Computed values

Q: What does r2SCAN meta-GGA give for NbWMoMn [No. 216]?
A: The states at Fermi level with spin-orbit coupling is 0.27 per eV per atom.